First-principles data

At the r²SCAN level, intermetallic Sr2PtGa4Sn2 in I4/mmm, No. 139 shows a states at the Fermi level of 0.29 per eV per atom. At the r²SCAN level, intermetallic Ho2Zn17 in R-3m, No. 166 shows a states at the Fermi level of 0.21 per eV per atom. At the r²SCAN level, intermetallic Zr3Ni2AuAl3 in P-62m, No. 189 shows a states at the Fermi level of 0.48 per eV per atom. According to r²SCAN, intermetallic YHfCo4 in F-43m, No. 216 has a states at the Fermi level of 0.81 per eV per atom. According to r2SCAN+rVV10, TiVBi in I4/mmm has a states at the Fermi level of 0.72 per eV per atom. According to r²SCAN, intermetallic Y2Rh5Zn2In in P4/mbm, No. 127 has a states at the Fermi level of 0.56 per eV per atom. According to r²SCAN, intermetallic ZrTiPd in I4mm, No. 107 has a states at the Fermi level of 0.80 per eV per atom. According to r²SCAN, intermetallic LaMgAgSn2 in I-4m2, No. 119 has a states at the Fermi level of 0.64 per eV per atom.